DFT results

Li6Mn2ON2S [R3m] / HSE06 / computed E_g (direct): 1.84 eV